When C2H10GaN in C2/c is calculated with r2SCAN+rVV10 shifted to the HSE06 gap, the direct absorption edge (α = 1 μm⁻¹) is 6.51 eV, the theoretical absorption onset energy minus bandgap is 0.08 eV, the direct absorption edge (α = 10 μm⁻¹) is 6.80 eV, the 589 nm absorption coefficient due to k-conserving transitions is 0.00 per μm and the limiting efficiency of a 0.5-micrometre-thick solar cell based on the direct absorption spectrum is 0.0 %. We ran r2SCAN shifted to the HSE06 gap on SnZrO$_4$ in I$\bar{4}$m2, No. 119 and found that its direct absorption edge (α = 1 μm⁻¹) is 5.47 eV, its theoretical absorption onset energy minus bandgap is 0.52 eV, its direct absorption edge (α = 10 μm⁻¹) is 6.07 eV, its 589 nm absorption coefficient due to k-conserving transitions is 0.00 per μm and its limiting efficiency of a 0.5-micrometre-thick solar cell based on the direct absorption spectrum is 0.0 %. When Rb$_2$Pu$_3$O$_{14}$Te$_2$ in P$\bar{1}$, No. 2 is calculated with r2SCAN shifted to the HSE06 gap, the direct absorption edge (α = 1 μm⁻¹) is 2.86 eV, the theoretical absorption onset energy minus bandgap is 0.00 eV, the direct absorption edge (α = 10 μm⁻¹) is 3.47 eV, the 589 nm absorption coefficient due to k-conserving transitions is 0.00 per μm and the limiting efficiency of a 0.5-micrometre-thick solar cell based on the direct absorption spectrum is 6.0 %. We ran r2SCAN+rVV10 shifted to the HSE06 gap on C$_{15}$H$_{15}$BrN$_4$ in P2$_1$/m, No. 11 and found that its direct absorption edge (α = 1 μm⁻¹) is 3.96 eV, its theoretical absorption onset energy minus bandgap is 0.13 eV, its direct absorption edge (α = 10 μm⁻¹) is 4.50 eV, its 589 nm absorption coefficient due to k-conserving transitions is 0.00 per μm and its limiting efficiency of a 0.5-micrometre-thick solar cell based on the direct absorption spectrum is 0.0 %. When BiB$_4$O$_9$H$_3$ in P$\bar{1}$, No. 2 is calculated with r2SCAN+rVV10 shifted to the HSE06 gap, the direct absorption edge (α = 1 μm⁻¹) is 6.12 eV, the theoretical absorption onset energy minus bandgap is 0.34 eV, the direct absorption edge (α = 10 μm⁻¹) is 6.26 eV, the 589 nm absorption coefficient due to k-conserving transitions is 0.00 per μm and the limiting efficiency of a 0.5-micrometre-thick solar cell based on the direct absorption spectrum is 0.0 %. We ran r2SCAN+U shifted to the HSE06 gap on FeCdBiO$_4$ in Cmcm, No. 63 and found that its direct absorption edge (α = 1 μm⁻¹) is 3.13 eV, its theoretical absorption onset energy minus bandgap is 0.27 eV, its direct absorption edge (α = 10 μm⁻¹) is 3.35 eV, its 589 nm absorption coefficient due to k-conserving transitions is 0.00 per μm and its limiting efficiency of a 0.5-micrometre-thick solar cell based on the direct absorption spectrum is 3.7 %. When SrErNpO₆ in P3̄1c is calculated with r2SCAN shifted to the HSE06 gap (remark: 4f levels left out), the direct absorption edge (α = 1 μm⁻¹) is 3.30 eV, the theoretical absorption onset energy minus bandgap is 0.08 eV, the direct absorption edge (α = 10 μm⁻¹) is 4.23 eV, the 589 nm absorption coefficient due to k-conserving transitions is 0.00 per μm and the limiting efficiency of a 0.5-micrometre-thick solar cell based on the direct absorption spectrum is 2.0 %. When Na2PtH2F8 in C2/m is calculated with r2SCAN shifted to the HSE06 gap, the direct absorption edge (α = 1 μm⁻¹) is 4.85 eV, the theoretical absorption onset energy minus bandgap is 0.08 eV, the direct absorption edge (α = 10 μm⁻¹) is 7.18 eV, the 589 nm absorption coefficient due to k-conserving transitions is 0.00 per μm and the limiting efficiency of a 0.5-micrometre-thick solar cell based on the direct absorption spectrum is 0.0 %. When NaScH$_2$P$_2$O$_8$ in Cc, No. 9 is calculated with r2SCAN shifted to the HSE06 gap, the direct absorption edge (α = 1 μm⁻¹) is 7.17 eV, the theoretical absorption onset energy minus bandgap is 0.06 eV, the direct absorption edge (α = 10 μm⁻¹) is 7.34 eV, the 589 nm absorption coefficient due to k-conserving transitions is 0.00 per μm and the limiting efficiency of a 0.5-micrometre-thick solar cell based on the direct absorption spectrum is 0.0 %. When VMg$_2$SrF$_8$ in Cmmm, No. 65 is calculated with r2SCAN+U shifted to the HSE06 gap, the direct absorption edge (α = 1 μm⁻¹) is 6.57 eV, the theoretical absorption onset energy minus bandgap is 2.76 eV, the direct absorption edge (α = 10 μm⁻¹) is 6.90 eV, the 589 nm absorption coefficient due to k-conserving transitions is 0.00 per μm and the limiting efficiency of a 0.5-micrometre-thick solar cell based on the direct absorption spectrum is 0.0 %. We ran r2SCAN+U shifted to the HSE06 gap on V$_3$AlNa$_4$O$_8$ in C2/m, No. 12 and found that its direct absorption edge (α = 1 μm⁻¹) is 2.88 eV, its theoretical absorption onset energy minus bandgap is 0.24 eV, its direct absorption edge (α = 10 μm⁻¹) is 2.92 eV, its 589 nm absorption coefficient due to k-conserving transitions is 0.00 per μm and its limiting efficiency of a 0.5-micrometre-thick solar cell based on the direct absorption spectrum is 5.2 %. When Ga$_3$KCl$_8$ in C2/m, No. 12 is calculated with r2SCAN+rVV10 shifted to the HSE06 gap, the direct absorption edge (α = 1 μm⁻¹) is 5.14 eV, the theoretical absorption onset energy minus bandgap is 0.09 eV, the direct absorption edge (α = 10 μm⁻¹) is 5.22 eV, the 589 nm absorption coefficient due to k-conserving transitions is 0.00 per μm and the limiting efficiency of a 0.5-micrometre-thick solar cell based on the direct absorption spectrum is 0.0 %. When ErSeI in Pmmn, No. 59 is calculated with r2SCAN+rVV10 shifted to the HSE06 gap (remark: 4f levels left out), the direct absorption edge (α = 1 μm⁻¹) is 3.59 eV, the theoretical absorption onset energy minus bandgap is 0.60 eV, the direct absorption edge (α = 10 μm⁻¹) is 3.75 eV, the 589 nm absorption coefficient due to k-conserving transitions is 0.00 per μm and the limiting efficiency of a 0.5-micrometre-thick solar cell based on the direct absorption spectrum is 1.0 %. We ran r2SCAN shifted to the HSE06 gap + spin-orbit coupling on C$_4$H$_{10}$Bi in P2$_1$/c, No. 14 and found that its direct absorption edge (α = 1 μm⁻¹) is 2.92 eV, its theoretical absorption onset energy minus bandgap is 0.00 eV, its direct absorption edge (α = 10 μm⁻¹) is 3.17 eV, its 589 nm absorption coefficient due to k-conserving transitions is 0.00 per μm and its limiting efficiency of a 0.5-micrometre-thick solar cell based on the direct absorption spectrum is 5.5 %. We ran r2SCAN+rVV10 shifted to the HSE06 gap on C$_3$H$_{10}$CaCl$_2$N$_2$O$_4$ in P$\bar{1}$, No. 2 and found that its direct absorption edge (α = 1 μm⁻¹) is 6.71 eV, its theoretical absorption onset energy minus bandgap is 0.03 eV, its direct absorption edge (α = 10 μm⁻¹) is 6.90 eV, its 589 nm absorption coefficient due to k-conserving transitions is 0.00 per μm and its limiting efficiency of a 0.5-micrometre-thick solar cell based on the direct absorption spectrum is 0.0 %. When C$_{14}$H$_{10}$N$_4$ in P2$_1$/c, No. 14 is calculated with r2SCAN+rVV10 shifted to the HSE06 gap, the direct absorption edge (α = 1 μm⁻¹) is 5.17 eV, the theoretical absorption onset energy minus bandgap is 0.05 eV, the direct absorption edge (α = 10 μm⁻¹) is 5.46 eV, the 589 nm absorption coefficient due to k-conserving transitions is 0.00 per μm and the limiting efficiency of a 0.5-micrometre-thick solar cell based on the direct absorption spectrum is 0.0 %.